Compound & Space group & Functional & Result \\
\hline
Al3GaInY2N7 & Cm & PET-OMat-S+D3(BJ) (machine-learned potential) & unit-cell volume (Z = 2) 368.4 Å³ \\
InZr2 & C2/m & r2SCAN & unit cell volume 272.6 Å³; number of atoms in the cell 12; volume per atom 22.72 Å³ \\
RhCo7Sc8 & Pm-3m & LDA & unit cell volume 226.9 Å³; number of formula units Z 1 \\
Ba2Th3CSb3 & P63/mcm & r2SCAN & unit cell volume (18 atoms) 547.9 Å³ \\
Sb3Se4 & P6_3/m & r2SCAN+SOC & unit cell volume 400.7 Å³; number of formula units Z 2; volume per atom 28.62 Å³ \\
Cd3Mg2S4Se & R3m & PBE & volume of the unit cell (hexagonal axes) 769.0 Å³; number of atoms in the cell 30 \\
Cd3Pd4 & R-3 & HSE06 & volume of the conventional unit cell (hexagonal axes) 706.7 Å³; number of formula units Z 6 \\
Hg2SiS4 & I-42m & HSE06+D3 & volume of the unit cell (14 atoms) 325.8 Å³ \\